Simulation summary

crystal & space group & system & functional & remark & result \\
\hline
TlAg$_2$VS$_4$ & I$\bar{4}$2m & - & HSE06 & - & calculated minimum direct band gap 0.82 eV; calculated SOC-corrected band gap 0.81 eV; calculated direct band gap with SOC 0.81 eV \\
MoO3-II & P21/m & Cd substituting for Mo, 1 in 8 & r2SCAN & - & total spin moment m$_s$ of the cell 4 Bohr magnetons; maximum atom-resolved spin moment 1.590 Bohr magnetons \\
ordered Ba$_{2.5}$Sr$_{0.5}$Ti$_2$O$_7$ & Amm2 & P = 3 GPa & PET-OMat-S (machine-learned potential) & - & average volume per atom 14.1 A^3/atom \\
rubidium niobate & P4mm & - & r2SCAN & - & rigidity modulus 32.4 GPa; Young's modulus (Y) 82.8 GPa; lateral contraction ratio ν 0.28; ρ 4.64 g/cm³; bulk modulus 35.3 GPa; A^U 4.5 \\
BaLaAuS$_3$ & Cmcm & - & r2SCAN+rVV10 & - & elastic stiffness C44 9.8 GPa; elastic stiffness C55 28.5 GPa; elastic stiffness C66 39.5 GPa \\
diamond(100)–LaPt$_5$ interface & - & - & r2SCAN with HSE06 band edges & this method failed its lab check & electron injection barrier 4.05 eV; hole injection barrier 1.24 eV \\
Ba$_8$Pb$_3$Bi$_4$PtO$_{24}$ & R$\bar{3}$ & - & r2SCAN+rVV10 & - & average volume per atom 15.7 A^3/atom \\
CaAuZnAl2 & I4mm & - & r2SCAN & - & ω$_p$ 6.27 eV; Fermi-surface rms average of v$_F$ 8.85 ×10⁵ m/s; resistivity–mean free path product (ρλ) 11.4 ×10⁻¹⁶ Ω m²; lowest free-carrier plasma energy 6.02 eV; Drude plasma energy (maximum over directions) 6.39 eV; ρλ along the most favorable axis 10.6 ×10⁻¹⁶ Ω m² \\